DFT results

At the r²SCAN level, olivine-type LiScSiO4 shows a constant-volume heat capacity (Cv, 50 K) of 8.4 J/(mol K), a constant-volume heat capacity (Cv, 100 K) of 39.2 J/(mol K), a constant-volume heat capacity (Cv, 200 K) of 91.0 J/(mol K), a constant-volume heat capacity (Cv, 298 K) of 120.4 J/(mol K), a constant-volume heat capacity (Cv, 600 K) of 155.4 J/(mol K) and a constant-volume heat capacity (Cv, 1000 K) of 167.3 J/(mol K).
According to r2SCAN+U, LiGaV4O8 (I-4) has a constant-volume heat capacity (Cv, 50 K) of 17 J/(mol K), a constant-volume heat capacity (Cv, 100 K) of 73 J/(mol K), a constant-volume heat capacity (Cv, 200 K) of 188 J/(mol K), a constant-volume heat capacity (Cv, 298 K) of 255 J/(mol K), a constant-volume heat capacity (Cv, 600 K) of 321 J/(mol K) and a constant-volume heat capacity (Cv, 1000 K) of 339 J/(mol K).
At the r²SCAN level, olivine-type NaYGeO4 shows a constant-volume heat capacity (Cv, 50 K) of 20.3 J/(mol K), a constant-volume heat capacity (Cv, 100 K) of 59.5 J/(mol K), a constant-volume heat capacity (Cv, 200 K) of 109.9 J/(mol K), a constant-volume heat capacity (Cv, 298 K) of 135.1 J/(mol K), a constant-volume heat capacity (Cv, 600 K) of 161.7 J/(mol K) and a constant-volume heat capacity (Cv, 1000 K) of 169.4 J/(mol K).
At the r2SCAN+rVV10 level, BaGeP2 (I-42d) shows a constant-volume heat capacity (Cv, 50 K) of 32.4 J/(mol K), a constant-volume heat capacity (Cv, 100 K) of 58.8 J/(mol K), a constant-volume heat capacity (Cv, 200 K) of 83.2 J/(mol K), a constant-volume heat capacity (Cv, 298 K) of 91.2 J/(mol K), a constant-volume heat capacity (Cv, 600 K) of 97.6 J/(mol K) and a constant-volume heat capacity (Cv, 1000 K) of 98.8 J/(mol K).